r2SCAN meta-GGA predicts that olivine GeMg2O4 has a volume of the unit cell of 304.6 Å³ and a number of atoms in the cell of 28.

r2SCAN meta-GGA predicts that tetragonal ErCoC (erbium cobalt carbide) (P42/mmc, No. 131) (remark: doubtful) has a volume of the unit cell of 87.97 Å³ and a number of formula units Z of 2.

HSE06 hybrid DFT gives monoclinic Cr3Rb3S5Se (Cm, No. 8) a volume of the unit cell (24 atoms) of 531.5 Å³.

PET-OMAD-S (machine-learned potential) predicts that orthorhombic Be2Cd2S3Se (Amm2, No. 38) has a volume of the unit cell (16 atoms) of 313.9 Å³ and a volume per atom of 19.62 Å³.

r2SCAN meta-GGA predicts that hexagonal Li5Ba3N (lithium barium nitride) (P63/mcm, No. 193) has a volume of the unit cell (18 atoms) of 595.1 Å³ and a volume per atom of 33.06 Å³.

DFT (PBE) gives Ni2GaAl2 (P-3m1) a volume of the unit cell (Z = 1) of 69.90 Å³.

PBE+U gives orthorhombic O10P2SrV2 (Fdd2, No. 43) a volume of the unit cell (Z = 8) of 1432 Å³ and a volume per atom of 11.93 Å³.

PET-OMat-S (machine-learned potential) predicts that Sr2Fe2BiPN (Cm) has a volume of the unit cell of 289.2 Å³, a number of formula units Z of 2 and a volume per atom of 20.66 Å³.

r2SCAN meta-GGA gives hexagonal Ba-Au compound BaAu5 (P6/mmm, No. 191) a volume of the unit cell (6 atoms) of 133.7 Å³.

r2SCAN meta-GGA predicts that CoAsP (P21/c) has a volume of the unit cell of 169.2 Å³ and a number of atoms in the cell of 12.

DFT-LDA gives NbTiMo2 (F-43m) a volume of the unit cell (16 atoms) of 247.5 Å³.

DFT (PBEsol) predicts that tetragonal AgBiO2 (silver bismuth oxide) (P4mm, No. 99) has a volume of the unit cell of 59.70 Å³, a number of formula units Z of 1 and a volume per atom of 14.93 Å³.

r2SCAN meta-GGA predicts that tetragonal Ca-Cu-Cd compound CaCu9Cd2 (P4/mbm, No. 127) has a volume of the unit cell (Z = 2) of 346.3 Å³.

HSE06 hybrid DFT predicts that trigonal BeMg3SeTe3 (P3m1, No. 156) has a volume of the unit cell of 231.0 Å³ and a number of formula units Z of 1.

r2SCAN+D3(BJ) gives In3Ga3SeS2Te3 (P1) a volume of the unit cell (Z = 1) of 342.1 Å³.

r2SCAN+D3(BJ)-ATM gives monoclinic Cu2GeSeTe2 (Cm, No. 8) a volume of the unit cell of 296.0 Å³ and a number of formula units Z of 2.